Calculated properties

Crystal	Space group	Method	Remark	Result
CoPt	Pmma, orthorhombic	r2SCAN meta-GGA	-	net moment per formula unit 2.6 μB
La4Fe3CoSn4N4	I-42m, tetragonal	HSE06 hybrid DFT	another spin order may be lower	magnetic moment 8.78 μB/formula unit